First-principles data

At the r²SCAN level, alpha-Ba₂ZrF₈ shows a Ba 5p electron count per atom (filled states) of 5.9, a DOS-weighted average of E − E_VBM over occupied Ba 5p states of -8.42 eV, a Zr 4d electron count per atom (filled states) of 1.5, a DOS-weighted average of E − E_VBM over occupied Zr 4d states of -2.68 eV, a F 2p electron count per atom (filled states) of 5.7 and a DOS-weighted average of E − E_VBM over occupied F 2p states of -1.40 eV.
According to r²SCAN, Ag₂SbTeSe₄ (C2/c) has an Ag 4d electron count per atom (filled states) of 9.8, a centroid of the occupied Ag 4d PDOS (EF = 0) of -4.02 eV, a Sb 5s electron count per atom (filled states) of 1.9, a centroid of the occupied Sb 5s PDOS (EF = 0) of -8.90 eV, a Sb 5p electron count per atom (filled states) of 2.4 and a Te 5s electron count per atom (filled states) of 2.0.